WMoCV (P3m1) | MACE-MPA-0 (machine-learned potential) | lowest optical phonon at the zone centre (negative if imaginary): -90.94 cm⁻¹